formula & method & remark & result \\
\hline
hexagonal WSe$_2$ (0001)/rhombohedral GeSb$_2$Te$_4$ (0001) & r2SCAN+rVV10 with HSE06 band edges & - & barrier height for electrons going from GeSb$_2$Te$_4$ to WSe$_2$ 0.829 eV \\
cubic InP (100)/cubic CdSe (100), coincidence cell 4 & r2SCAN+rVV10 with dielectric-dependent hybrid r2SCAN band edges & this method missed its lab check & barrier height for electrons going from CdSe to InP 0.03 eV \\